Within DFT-r2SCAN, Y7Pt3 (P63mc) is found to have a cell volume V of 539.0 Å³ and a number of atoms in the cell of 20. C2N4O4Te3 (C2/c) was studied in rVV10, where its cell volume V (Z = 4) equals 899.4 Å³. Li2Hg3Cd6S9 (P1) was studied in DFT-r2SCAN, where its cell volume V equals 486.8 Å³, its number of formula units Z equals 1 and its volume per atom equals 24.34 Å³. BaCaMg2Bi4 (Imma) was studied in DFT-PBEsol, where its cell volume V equals 997.0 Å³, its number of formula units Z equals 4 and its volume per atom equals 31.16 Å³. Within r2SCAN+rVV10, In8Sb2AsP3 (Pm) is found to have a cell volume V (14 atoms) of 336.7 Å³. Within DFT-r2SCAN, RbNi15N3 (Cmmm) is found to have a cell volume V (Z = 4) of 949.2 Å³ and a volume per atom of 12.49 Å³. V4Co2BeB12 (Immm) was studied in DFT-r2SCAN, where its cell volume V equals 290.3 Å³ and its number of atoms in the cell equals 38. Cs2KScF6 (Fm-3m) was studied in DFT-r2SCAN, where its cell volume V (Z = 4) equals 772.8 Å³. NaYbSe2 (P63/mmc) was studied in PET-OMat-S (machine-learned potential), where its cell volume V (Z = 2) equals 205.4 Å³. Within BEEF-vdW, olivine-type cadmium orthogermanate is found to have a cell volume V of 407.1 Å³, a number of atoms in the cell of 28 and a volume per atom of 14.54 Å³. Within vdW-DF, Mg2AsBr (R3m) is found to have a cell volume V (hexagonal axes, Z = 3) of 370.5 Å³ and a volume per atom of 30.87 Å³. Within DFT-PBEsol, lithium trichlorostannate (LiSnCl3) (P1) is found to have a cell volume V (5 atoms) of 137.2 Å³. LaLuFe2O6 (R32) was studied in DFT-r2SCAN, where its cell volume V (hexagonal axes) equals 351.5 Å³ and its number of formula units Z equals 3. Within PET-OMAD-S (machine-learned potential), Ba9TeSe2 (C2/m) is found to have a cell volume V (24 atoms) of 1248 Å³. Within DFT-r2SCAN, antiperovskite Mn3SnN (Pm-3m) is found to have a cell volume V of 68.25 Å³ and a number of atoms in the cell of 5. Gd2WO6 (I-42m) was studied in CHGNet 0.3.0 (machine-learned potential), where its cell volume V (Z = 2) equals 273.4 Å³ and its volume per atom equals 15.19 Å³.